Computed values

K₆AuH₂F₃ (#12); HSE06; computed least direct gap: 3.55 eV; computed band gap with spin-orbit coupling: 3.35 eV; computed least direct gap with spin-orbit coupling: 3.42 eV
C₁₇H₁₂F₃NO₂ (#2); HSE06; computed least direct gap: 3.88 eV; computed band gap with spin-orbit coupling: 3.85 eV
Cs3Ag3Bi2 (Cmcm); HSE06; computed least direct gap: 0.96 eV; computed band gap with spin-orbit coupling: 0.86 eV
Sr₂VMoO₆ (#47); HSE06; computed least direct gap: 0.66 eV
Sr₂CuNpS₅ (#36); HSE06; computed least direct gap: 0.79 eV
SrAl2S4 (I422); r2SCAN; computed least direct gap: 4.43 eV
BiCrF₆ (#148); r2SCAN+U; computed least direct gap: 3.69 eV; computed band gap with spin-orbit coupling: 3.05 eV
Fr3SbTe3 (P213); HSE06; computed least direct gap: 2.44 eV
RbTlTi₂O₅ (#14); HSE06; computed least direct gap: 4.53 eV; computed band gap with spin-orbit coupling: 4.25 eV; density: 5.21 g/cm³; energy above competing phases: 33 meV/atom
CrF₃ (chromium trifluoride) (#167); PBE0; computed least direct gap: 6.02 eV; density: 3.63 g/cm³; energy above competing phases: -206 meV/atom [lab value: density = 3.8 g/cm³ (288 to 298 K)]
Na₂NiCrF₇ (#74); r2SCAN+U; computed least direct gap: 4.02 eV
In2SbP (P-4m2); HSE06; computed least direct gap: 0.39 eV; computed band gap with spin-orbit coupling: 0.20 eV; computed least direct gap with spin-orbit coupling: 0.20 eV
Rb₂O₂H₂SeCl₄ (#36); HSE06; computed least direct gap: 4.08 eV; computed band gap with spin-orbit coupling: 3.76 eV
Al₂GeTe (#122); HSE06; computed least direct gap: 1.63 eV; computed band gap with spin-orbit coupling: 1.47 eV
lintisite (Na₃LiTi₂Si₄O₁₄·2H₂O); HSE06; computed least direct gap: 5.42 eV; computed band gap with spin-orbit coupling: 5.41 eV
C₉H₃Cl₃N₄O₅ (#4); HSE06; computed least direct gap: 3.75 eV; computed band gap with spin-orbit coupling: 3.69 eV